At the r2SCAN meta-GGA level, monoclinic GaNiLa in No. 14 (remark: metallic, and in good metals electrons carry most of the heat) shows a bulk over shear modulus of 2.63, a longitudinal sound speed of 3.71 km/s, a transverse sound speed of 1.86 km/s, a mean sound speed of 2.09 km/s, a Debye temperature of 226 K and a minimum lattice thermal conductivity of 0.55 W/(m K).
At the r2SCAN meta-GGA level, cubic Rh$_{4}$Nd$_{3}$Ge$_{13}$ in No. 223 shows a states at the Fermi level per eV per atom of its element (Nd 5d) of 0.29, a states at the Fermi level per eV per atom of its element (Rh 4d) of 0.22, a states at the Fermi level per eV per atom of its element (Ge 4s) of 0.046 and a states at the Fermi level per eV per atom of its element (Ge 4p) of 0.24.